crystal  space group  case  functional  remark  net magnetization [Bohr magnetons per atom]
tetragonal Ti5TaFe4  P4/mmm  -  r²SCAN  -  0.00
PdSn11S24  R-3  -  HSE06+D3  -  0.00
Ti2MnPt  P4/mmm  -  r²SCAN  -  0.22
tetragonal La3Dy  I4/mmm  -  r²SCAN  4f moments left out  0.00
orthorhombic Sc5Ge2Te2  Cmce  -  r²SCAN  -  0.23
cubic Mn5Si3O12  Ia-3d  -  GGA-PBE  in its own antiferromagnetic order  0.00
tetragonal ordered RhIn0.2Ga0.8  P4/mmm  -  r²SCAN  -  0.00
hexagonal Ti2V2SiC3  P6_3/mmc  -  r²SCAN  -  0.00
Rh7Co  Fm-3m  -  HISS  not the ground state  0.43
monoclinic Tl2Te3 (dithallium tritelluride)  C2/c  -  vdW-DF-cx  -  0.00
hexagonal MnGaO3  P6_3/mmc  -  r²SCAN  -  0.80
tetragonal Ba4CuZn  P4/mmm  -  r²SCAN+rVV10  -  0.12
hexagonal LaFe2Ga  P6_3/mmc  using the LaFe2Si cell parameters  r²SCAN  -  1.02
Ca4Al3CrSiBO14  P1  -  r²SCAN+U  -  0.08
monoclinic Fe2VO5  C2/c  -  HSE  -  0.00
tetragonal FeIr2Rh  I-4m2  -  DFT-LDA  -  0.44
monoclinic Mg3GaN3  Cc  -  r²SCAN  -  0.00
D019 WCo3  -  biaxial ε_∥ = -1.5%, (10-10) plane  BEEF-vdW  -  0.23
V2Mn3Al  P4/mmm  -  r²SCAN  doubtful  0.73
orthorhombic VCoNiIr  Pmmm  -  r²SCAN  -  0.21
monoclinic ThSiO4 (thorium silicate)  P2_1/c  -  r²SCAN  -  0.00
tetragonal Nb5Se4  I4/m  -  r²SCAN  -  0.00
cubic Mn2CoSn (110) surface  F-43m  t_film = 8.4 Å  HSE  -  2.34
tetragonal Co2PtNi  P4/mmm  -  DFT-LDA  -  1.13